Simulation summary

Pt2Cu5B [Pbam] was studied in r2SCAN, where its permittivity at 633 nm (ε1) equals -6.1 and its permittivity at 633 nm (ε2) equals 18.

Within r2SCAN+rVV10, Bi₅Sn₂In₄ [#12] is found to have a plasma frequency of 4.77 eV, a rms Fermi velocity of 7.89 ×10⁵ m/s, a resistivity times mean free path of 18.3 ×10⁻¹⁶ Ω m², a lowest plasma frequency of 4.33 eV, a highest plasma frequency of 4.99 eV and a resistivity times mean free path along best axis of 16.7 ×10⁻¹⁶ Ω m².

BiCaSe₂Br [#12] was studied in GLLB-SC, where its mean electron mass equals 0.35 electron masses.

a ZnGa₂O₄ (100)/monoclinic Ga₂O₃ (100) stack was studied in r2SCAN+rVV10, where its work of separation equals 1.14 J/m², its shortest distance across equals 1.87 Å and its interface dipole equals -0.106 eV.